Calculated properties

orthorhombic Mg4Ce2PtCu (No. 38) by PBEsol (remark: another spin order may be lower) => magnetic moment per formula unit 1.62 μB
monoclinic AuInTe2 (No. 15) by r2SCAN+rVV10 => magnetic moment per formula unit 0.00 μB
orthorhombic Hf2B (No. 63) by r2SCAN => magnetic moment per formula unit 0.00 μB
rhombohedral Sc2FeCo3 (No. 166) by PBEsol+SOC => magnetic moment per formula unit 3.12 μB